Calculated properties

r²SCAN+rVV10 gives Sr4Ge3N2 (P21/m, #11) a maximum-to-median ratio of the three principal plasma frequencies of 6.6.